HSE06 + spin-orbit coupling predicts that conduction electrons in Sn2Ba (space group P-3m1) has a peak thermoelectric power factor per relaxation time at 300 K of 23 ×10¹⁰ W/(m K² s), a peak thermoelectric power factor per relaxation time at 600 K of 66 ×10¹⁰ W/(m K² s) and a peak thermoelectric power factor per relaxation time at 900 K of 110 ×10¹⁰ W/(m K² s).

r2SCAN + spin-orbit coupling predicts that holes in Na2CO3 (space group C2/m) has a peak thermoelectric power factor per relaxation time at 300 K of 11 ×10¹⁰ W/(m K² s), a peak thermoelectric power factor per relaxation time at 600 K of 23 ×10¹⁰ W/(m K² s) and a peak thermoelectric power factor per relaxation time at 900 K of 26 ×10¹⁰ W/(m K² s).

r2SCAN + spin-orbit coupling predicts that p-type carriers in HfZnSr2S5 (space group Cmc21) has a peak thermoelectric power factor per relaxation time at 300 K of 7.4 ×10¹⁰ W/(m K² s) and a peak thermoelectric power factor per relaxation time at 900 K of 22 ×10¹⁰ W/(m K² s).

r2SCAN + spin-orbit coupling gives p-type carriers in ZnGeAsP (space group R3m) (remark: The undoped crystal's own electrons and holes change the coefficient by 10 μV/K or more up to 10²⁰ per cm³ at 300 K, up to 10²⁰ at 600 K and up to 10²⁰ at 900 K, and the second set's often at heavier doping and lower temperature too. Those values, of which some even have their sign reversed, hang on the overlap, and on giving electrons and holes the same relaxation time. r2SCAN can close a real gap. HSE06 gives these bands a gap of 0.04 eV) a maximum power factor divided by relaxation time at 600 K with a Seebeck coefficient magnitude of at least 100 μV/K of 20 ×10¹⁰ W/(m K² s) and a maximum power factor divided by relaxation time at 900 K with a Seebeck coefficient magnitude of at least 100 μV/K of 31 ×10¹⁰ W/(m K² s).

r2SCAN + spin-orbit coupling predicts that holes in Rb2UO2Cl4·2H2O (space group P-1) (remark: The holes are so heavy that they may hop rather than move in bands, which the calculation assumes) has a peak thermoelectric power factor per relaxation time at 300 K of 6.3 ×10¹⁰ W/(m K² s), a peak thermoelectric power factor per relaxation time at 600 K of 6.5 ×10¹⁰ W/(m K² s) and a peak thermoelectric power factor per relaxation time at 900 K of 5.9 ×10¹⁰ W/(m K² s).

r2SCAN + spin-orbit coupling predicts that p-type carriers in FeSi-type ruthenium monosilicide (remark: The undoped crystal's own electrons and holes change the coefficient by 10 μV/K or more up to 10¹⁹ per cm³ at 300 K, up to 10²¹ at 600 K and up to 10²¹ at 900 K, and the second set's often at heavier doping and lower temperature too. Those values, of which some even have their sign reversed, hang on the gap, and on giving electrons and holes the same relaxation time. HSE06 gives these bands a gap of 0.64 eV) has a peak thermoelectric power factor per relaxation time at 300 K of 20 ×10¹⁰ W/(m K² s), a peak thermoelectric power factor per relaxation time at 600 K of 43 ×10¹⁰ W/(m K² s) and a peak thermoelectric power factor per relaxation time at 900 K of 29 ×10¹⁰ W/(m K² s).

HSE06 + spin-orbit coupling predicts that p-type carriers in Ti3Bi6TeO18 (space group P1) has a peak thermoelectric power factor per relaxation time at 300 K of 9.9 ×10¹⁰ W/(m K² s), a peak thermoelectric power factor per relaxation time at 600 K of 14 ×10¹⁰ W/(m K² s) and a peak thermoelectric power factor per relaxation time at 900 K of 16 ×10¹⁰ W/(m K² s).

r2SCAN + spin-orbit coupling predicts that p-type carriers in SnZnMgF6 (space group P312) has a peak thermoelectric power factor per relaxation time at 300 K of 8.8 ×10¹⁰ W/(m K² s), a peak thermoelectric power factor per relaxation time at 600 K of 25 ×10¹⁰ W/(m K² s) and a peak thermoelectric power factor per relaxation time at 900 K of 38 ×10¹⁰ W/(m K² s).